First-principles data

Formula, Symmetry, Case, Functional, Result
SrPtO3, Cmcm, at 600 K, r2SCAN, median speed (heat carriers along the worst direction) 2.1 km/s; median lifetime (heat carriers along the worst direction) 12 ps
Na1 O8 S2 Y1, "P2_1/m, monoclinic", at 300 K, r2SCAN, median speed (heat carriers along the worst direction) 1.6 km/s
Cs1 Pr1 Te3 Zn1, "Cmcm, orthorhombic", at 300 K, r²SCAN+rVV10, median speed (heat carriers along the best direction) 1.2 km/s; median lifetime (heat carriers along the best direction) 9.3 ps
Br3 K1 Mn1, "Pnma, orthorhombic", at 300 K, r²SCAN+U+rVV10, median speed (heat carriers along the worst direction) 1.4 km/s; median lifetime (heat carriers along the worst direction) 8.2 ps